Computed values

Compound, Space group, System, Theory, Result
Ca2PbSe3 (calcium lead selenide), No. 71, -, HSE, theoretical least direct gap 2.53 eV; theoretical band gap with spin-orbit coupling 2.00 eV; theoretical least direct gap with spin-orbit coupling 2.00 eV
sillenite Bi12TiO20, -, single point on the r2SCAN geometry, evGW0, theoretical least direct gap 4.23 eV
Ba3Si2B6O16, P-1, -, HSE, theoretical least direct gap 7.47 eV; theoretical band gap with spin-orbit coupling 7.37 eV
K3NiNp2O9, P-3m1, -, HSE, theoretical least direct gap 1.36 eV